Pt2ZnGe2 in P-3m1, trigonal, 4 GPa; r²SCAN+D3(BJ); volume 16.1 Å³/atom
W2Pt4Ni3 in C2/m, monoclinic, +2.4% uniaxial strain parallel to [100]; DFT (PBEsol); computed band gap 0.00 eV